Computed values

GGA-PBEsol gives NiTe4Ti2 [C2/m] an electronic density of states near the Fermi level (within about 0.2 eV) of 0.571 states/eV per atom, a G_Hill of 41.72 GPa, an aggregate Young's modulus Y (VRH) of 105.7 GPa, a VRH Poisson's ratio of 0.267, a v_L (polycrystal) of 4.251 km/s and an aggregate shear-wave velocity V_S of 2.398 km/s.
GGA-PBEsol gives the (110) surface of La4YIn5 [P4/mmm] (5.4 Å film) an electronic density of states near the Fermi level (within about 0.2 eV) of 0.872 states/eV per atom.
rSCAN predicts that Pd3Se2 [R32] (at 5 GPa) has an electronic density of states near the Fermi level (within about 0.2 eV) of 0.347 states/eV per atom.
r²SCAN gives LaPtGa2 [Cmmm] (-4.5% biaxial strain in the (010) plane) an electronic density of states near the Fermi level (within about 0.2 eV) of 0.503 states/eV per atom and a half-trace of the in-plane stress tensor (compression negative) of -9.444 GPa.
GGA-PBEsol gives AlCaCu2 [P63/mmc] an electronic density of states near the Fermi level (within about 0.2 eV) of 0.441 states/eV per atom.
r2SCAN+rVV10 gives FeRu3 [I4/mmm] (remark: not the ground state) an electronic density of states near the Fermi level (within about 0.2 eV) of 1.127 states/eV per atom, an average v_F of 3.783 10⁵ m/s, a spin polarization around the Fermi energy of 19.30 % and a maximum spin magnetic moment on a single atom of 2.791 Bohr magnetons.
WC gives trigonal BaSi2 [P-3m1] (-2.25% biaxial strain in the (11-20) plane, other dimensions held) an electronic density of states near the Fermi level (within about 0.2 eV) of 0.355 states/eV per atom and an average v_F of 5.697 10⁵ m/s.
HSE06+D3(BJ) gives TiTaCSe2 [P3m1] an electronic density of states near the Fermi level (within about 0.2 eV) of 0.268 states/eV per atom, a G_Hill of 62.92 GPa, an aggregate Young's modulus Y (VRH) of 154.2 GPa, an elastic stiffness c11 of 288.0 GPa, an elastic stiffness c12 of 63.74 GPa and an elastic stiffness c13 of 23.73 GPa.
LDA gives TaW [Fd-3m] an electronic density of states near the Fermi level (within about 0.2 eV) of 0.661 states/eV per atom and an average v_F of 7.216 10⁵ m/s.
optPBE-vdW gives the (11-20) surface of TaVN [P3m1] (7.5 Å film) an electronic density of states near the Fermi level (within about 0.2 eV) of 0.822 states/eV per atom.
GGA-PBEsol predicts that Au3Mg2Zn3 [Amm2] has an electronic density of states near the Fermi level (within about 0.2 eV) of 0.227 states/eV per atom.
GGA-PBEsol predicts that C2MoV [P63/mmc] has an electronic density of states near the Fermi level (within about 0.2 eV) of 0.720 states/eV per atom, a G_Hill of 211.1 GPa, an aggregate Young's modulus Y (VRH) of 524.2 GPa, an elastic stiffness c11 of 560.0 GPa, an elastic stiffness c12 of 193.8 GPa and an elastic stiffness c13 of 205.0 GPa.
WC gives the (0001) surface of CoAl3 [P63/mmc] (15.0 Å film) an electronic density of states near the Fermi level (within about 0.2 eV) of 0.501 states/eV per atom.
HSE predicts that HfPdCuGe2 [I-4m2] has an electronic density of states near the Fermi level (within about 0.2 eV) of 0.193 states/eV per atom.
LAK predicts that IrPtRh6 [P4/mmm] has an electronic density of states near the Fermi level (within about 0.2 eV) of 1.220 states/eV per atom.
GGA-PBEsol predicts that hcp Al [P63/mmc] (+1.6% uniaxial strain along [0001]) has an electronic density of states near the Fermi level (within about 0.2 eV) of 0.427 states/eV per atom and an average v_F of 14.68 10⁵ m/s.